Computed values

- C8H8N2O2 in P-1: r2SCAN+rVV10 volume of the unit cell 338.0 Å³, number of atoms in the cell 40
- HgO₄₈Pb₁₆Zr₁₅ in R3: DFT-HSE06 volume of the unit cell (hexagonal axes) 3451 Å³, number of formula units Z 3